With r²SCAN+rVV10, we obtain for KLi2AcAs2 (P-3m1) a unit cell volume (6 atoms) of 152.9 Å³. With rVV10, we obtain for NbTe5 (Cmcm) a conventional cell volume of 782.6 Å³ and a number of atoms in the cell of 24. With r²SCAN, we obtain for Ce2Co15Al2 (R-3m) a unit cell volume (hexagonal axes, 57 atoms) of 741.0 Å³. Calculations on Nb3GaSi5 (Cmcm) with r²SCAN yield a unit cell volume of 543.2 Å³ and a number of atoms in the cell of 36. With PET-MAD-S 1.6 (machine-learned potential), we obtain for YSc6InN8 (Cmmm) a conventional cell volume (32 atoms) of 381.3 Å³. Calculations on Y4PdNi2Zn (R-3m) with MACE-MPA-0 (machine-learned potential) yield a unit cell volume (hexagonal axes) of 505.0 Å³ and a number of atoms in the cell of 24. With r²SCAN+D3(BJ), we obtain for γ-GaSe (R3m) a unit-cell volume (hexagonal axes, Z = 6) of 293.6 Å³. With PBEsol, we obtain for CsCl-type CaPd (Pm-3m) a unit cell volume (Z = 1) of 41.89 Å³. With r²SCAN, we obtain for VCu8 (I4/mmm) a volume of the unit cell (18 atoms) of 215.3 Å³. Calculations on Zr2GaB (R-3m) with PBEsol yield a volume of the unit cell (hexagonal axes) of 205.8 Å³ and a number of atoms in the cell of 12. Calculations on ordered Ba0.5Sr1.5S3 (Imm2) with PBEsol+D3(BJ) yield a cell volume (20 atoms) of 484.7 Å³. Calculations on He (Pm-3n) with HSE06+D3 (remark: doubtful: two programs disagree under rVV10) yield a conventional cell volume (8 atoms) of 289.3 Å³ and a volume per atom of 36.16 Å³. Calculations on Sr3Ag2Zn2Sb4 (P-3m1) with LDA yield a volume of the unit cell of 290.2 Å³ and a number of atoms in the cell of 11. With r²SCAN, we obtain for FeAl3 (P42/mnm) a unit cell volume of 243.8 Å³, a number of formula units Z of 4 and a volume per atom of 15.24 Å³. With r²SCAN, we obtain for Zr2CoCuSn2 (P3m1) a cell volume V of 112.1 Å³ and a number of atoms in the cell of 6. Calculations on Sn3P4 (P-43m) with r²SCAN+D3(BJ) yield a unit cell volume (7 atoms) of 173.5 Å³.